Calculated properties

Q: What does SevenNet-l3i5 (machine-learned potential) give for La2BiO2 (I4/mmm)?
A: The cell volume (10 atoms) is 239.0 Å³.

Task: estimate the HSE result for MnSnSb2O8 (Cmmm) (remark: not the ground state).
Answer: unit-cell volume 284.0 Å³ and number of formula units Z 2

Task: estimate the AM05 result for Ba4SrCdN2Bi2 (Cmmm).
Answer: volume of the conventional unit cell (Z = 2) 600.8 Å³ and volume per atom 30.04 Å³

Q: What does r²SCAN give for CoIn2 (I4/mcm) (remark: doubtful)?
A: The volume of the conventional unit cell is 230.2 Å³, the number of formula units Z is 4 and the volume per atom is 19.19 Å³.

Task: estimate the GGA-PBEsol result for Au4Zr2Se3S3 (Cm).
Answer: unit cell volume (24 atoms) 583.5 Å³ and volume per atom 24.31 Å³

Q: What does PET-OMat (a learned potential that was trained on PBE), at its own relaxed structure and not DFT's give for B2 ScCu?
A: The volume of the conventional unit cell (2 atoms) is 34.34 Å³.

Task: estimate the r²SCAN result for Sc3N2S (P63/mmc).
Answer: unit cell volume (12 atoms) 159.7 Å³

Task: estimate the PET-MAD-S 1.6 (machine-learned potential) result for K2CuAs (Cmcm).
Answer: cell volume V (Z = 4) 444.0 Å³

Task: estimate the r²SCAN result for Pb2OSe (P4/nmm).
Answer: unit-cell volume (Z = 2) 200.3 Å³

Task: estimate the PBE+D3(BJ) result for montroydite (HgO) (Pnma).
Answer: volume of the conventional unit cell (8 atoms) 135.5 Å³

Q: What does PET-MAD-S 1.6 (machine-learned potential) give for fluorite-type PtSn2 (Fm-3m)?
A: The cell volume (Z = 4) is 271.9 Å³ and the volume per atom is 22.66 Å³.

Q: What does SevenNet-l3i5 (machine-learned potential) give for YCr2B6 (Immm)?
A: The cell volume (Z = 2) is 165.6 Å³ and the volume per atom is 9.203 Å³.